First-principles data

Formula; Space group; Method; Surface enhancement of the magnetic moment of the most magnetic element [Bohr magnetons]
ordered CoSe0.5S1.5; P2_1, monoclinic; the study of a magnetic slab (r²SCAN); 0.01